Crystal, Theory, Lattice thermal conductivity in its best direction at 300 K by the Boltzmann equation in r2SCAN [W/(m K)]
ottemannite tin sesquisulfide, r2SCAN+rVV10, 4.51